formula & space group & system & method & remark & result & experiment \\
\hline
tetragonal indium aluminum antimonide In₂AlSb₃ & I4/mmm, tetragonal & +1.5% strain applied along the [110] axis & DFT (r2SCAN) & - & volume per atom 26.9 Å3/atom & - \\
Sr2SnSbP & P21/m & - & r²SCAN+SOC & The undoped crystal's own electrons and holes change the coefficient by 10 μV/K or more up to 10¹⁸ per cm³ at 600 K and up to 10¹⁹ at 900 K, and the second set's often at heavier doping and lower temperature too. Those values, of which some even have their sign reversed, hang on the gap, and on giving electrons and holes the same relaxation time. r2SCAN usually makes a gap too narrow. HSE06 gives these bands a gap of 0.83 eV & 600 K conductivity-to-relaxation-time ratio (undoped) 0.016 ×10¹⁸ per Ω m s; 900 K conductivity-to-relaxation-time ratio (undoped) 0.20 ×10¹⁸ per Ω m s & - \\
tetragonal rubidium tin bromide RbSn₂Br₅ & I4/mcm, tetragonal & Vac(Sn), at the allowed chemical potentials that minimize its formation energy & r²SCAN+rVV10 with HSE06 band edges & further charges may be stable & defect formation energy of the 0 charge state for EF at the valence band edge 1.69 eV; defect formation energy of the -1 charge state for EF at the valence band edge 2.56 eV; defect formation energy of the -2 charge state for EF at the valence band edge 3.57 eV & - \\
orthorhombic GeSiN₂S & Pca2₁, orthorhombic & - & r²SCAN+rVV10 & - & net magnetization 0.00 μB/atom & - \\
Ir3Mg & Cmmm & - & vdW-DF-cx & - & wavenumber of the lowest-lying optical phonon at the Brillouin zone centre (negative if imaginary) 66.07 1/cm & - \\
monoclinic Ti(SeO₃)₂ & P2₁/c, monoclinic & substitutional vanadium impurity at the Ti site & r²SCAN with HSE06 band edges & - & (0/+) level relative to the valence band maximum 1.94 eV; (0/+) level's depth below the conduction band minimum 2.09 eV; (-/0) level relative to the valence band maximum 2.81 eV; (-/0) level's depth below the conduction band minimum 1.22 eV & - \\
monoclinic bismuth niobium oxide BiNb₃O₉ & P2₁/m, monoclinic & - & hybrid DFT (HSE06) & - & enthalpy of formation -2.45 eV atom⁻¹ & - \\
HfZrCTe & P-6m2 & - & DFT (r2SCAN) & - & CIE 1976 lightness 71; CIE a* 5; colour coordinate b* 10; CIELAB chroma C* 11 & - \\
triclinic Pd(NH₃)₂(NO₂)₂ & P1̄, triclinic & - & r²SCAN+rVV10 & - & ΔE_hull 297 meV atom⁻¹; E_coh per atom 3.71 eV atom⁻¹; calculated density 2.69 g/cm^3 & - \\
monoclinic copper magnesium manganese oxide CuMgMn₃O₈ & C2/m, monoclinic & - & r²SCAN+U & - & net magnetization 0.62 μB/atom & - \\
InZr2SnTe2 & P-4m2 & partner: SrTiO3(001) & r²SCAN+rVV10 with HSE06's edges & - & Schottky barrier EC − EF at the junction with SrTiO₃(001) (r2SCAN+rVV10, HSE06-corrected band edges) 1.74 eV; p-type Schottky barrier height on SrTiO₃(001) (r2SCAN+rVV10 with HSE06 band edges) 1.62 eV & - \\
zeta phase FeZn₁₃ & - & - & PBEsol+DMFT & - & maximum PM-phase persistent d-shell moment 0.314 μB; largest instantaneous d-electron local moment 1.640 μB; m*/m_band 1.228 & - \\
cubic erbium cadmium sulfide Er₂CdS₄ & Fd3̄m, cubic & - & PBE+D3 & - & lattice parameter a 11.094 angstrom & a = 11.1 Å (spinel) \\
Rh4BiP3S4 & P1 & P1 order with 42% unlike pairs & PET-OMAD-S+D3(BJ) (machine-learned potential) & - & Hill shear modulus 89.98 GPa; Hill-averaged Young's modulus 228.6 GPa; largest normal-mode wavenumber at the simulation cell's Brillouin-zone center 473.3 1/cm; total-energy difference E − E(ordered R3) -10.58 meV atom⁻¹; Poisson's ratio from the Hill-averaged bulk and shear moduli 0.270; longitudinal sound velocity vl (polycrystalline) 6.159 km s⁻¹ & - \\
beta-SnB₄O₇ & - & mobile electrons & r²SCAN+SOC & - & thermopower at 300 K for a doping level of 1e+18 cm⁻³ -442 uV/K; thermopower at 300 K for a doping level of 1e+19 cm⁻³ -249 uV/K; thermopower at 300 K for a doping level of 1e+20 cm⁻³ -91 uV/K & - \\
triclinic magnesium titanium nitride Mg₄TiN₄ & P1̄, triclinic & Tiᵢ & hybrid DFT (HSE06) & - & (3+/4+) level relative to the valence band maximum 1.64 eV; (3+/4+) level's depth below the conduction band minimum 1.14 eV & - \\